First-principles data

Crystal & Symmetry & Method & Remark & Result \\
\hline
monoclinic Sr$_2$FeUO$_6$ & P2$_1$/c & r2SCAN+U & - & net magnetic moment 0.00 μB per formula unit \\
tetragonal BaCrS$_2$ & P4/nmm & DFT-r2SCAN & other calculations of this phase find no net moment & total spin moment per formula unit 4.0 μB \\
Be3BN & R-3m & DFT-PBEsol & - & magnetic moment 0.00 μB/formula unit \\
orthorhombic CsMnPtF$_5$ & Imma & DFT-r2SCAN & - & total magnetic moment per formula unit 0.00 μB \\
NaAu3 & R-3m & DFT-r2SCAN & - & total magnetic moment per formula unit 0.00 μB \\
MnZn3N & P4/mmm & DFT-HSE06 & another spin order may be lower & total magnetic moment per formula unit 3.86 μB \\
trigonal K$_2$Zr(PO$_4$)$_2$ & P$\bar{3}$ & r2SCAN+rVV10 & - & total magnetic moment 0.00 μB/formula unit \\
tetragonal EuIr$_2$Ge$_2$ & I4/mmm & DFT-PBEsol & - & magnetic moment 6.83 μB/formula unit \\
rhombohedral ThHfC$_2$ & R$\bar{3}$m & DFT-PBEsol & - & total spin moment per formula unit 0.00 μB \\
CaUSi4 & I-4m2 & DFT-PBEsol & another spin order may be lower & net magnetic moment 2.03 μB per formula unit \\
orthorhombic Cd$_3$CoSe$_4$ & Amm2 & optB88-vdW & another spin order may be lower & net magnetic moment 3.00 μB/formula unit \\
trigonal Cu$_2$GaCrO$_4$ & P$\bar{3}$m1 & r2SCAN+rVV10 & - & total magnetic moment per formula unit 0.00 μB \\
Mn3Co3Ni2N2 & Pmmm & optB88-vdW & another spin order may be lower & total magnetic moment 11.04 μB per formula unit \\
trigonal Ni$_9$In$_2$Sb & P$\bar{3}$m1 & DFT (LDA) & - & total spin moment 0.00 μB per formula unit \\
monoclinic Ga$_2$AlTe$_3$ & C2/m & DFT-HSE06 & - & magnetic moment per formula unit 0.00 μB \\
tetragonal RuCo$_7$ & P4/mmm & DFT-PBEsol & another spin order may be lower & magnetic moment per formula unit 9.27 μB \\